Calculations on rhombohedral Y6WO12 (R-3) (300 K) with DFT (r2SCAN) yield a cubic forces at classical thermal displacements percent of harmonic of 15, a four phonon percent of heat carrying phonons scattering of 8 and a tunnelling percent of conductivity of 12.
With DFT (r2SCAN), we obtain for tetragonal MgBeSe2 (I-42d) (300 K) a cubic forces at classical thermal displacements percent of harmonic of 19, a four phonon percent of heat carrying phonons scattering of 7 and a tunnelling percent of conductivity of 1.
Calculations on hexagonal Dy3CuSnSe7 (P63) (600 K) with DFT (r2SCAN) yield a cubic forces at classical thermal displacements percent of harmonic of 26, a four phonon percent of heat carrying phonons scattering of 21 and a tunnelling percent of conductivity of 49.
Calculations on tetragonal CaMn(SeO4)2 (I-4m2) (300 K) with r²SCAN+U yield a cubic forces at classical thermal displacements percent of harmonic of 16, a four phonon percent of heat carrying phonons scattering of 19 and a tunnelling percent of conductivity of 26.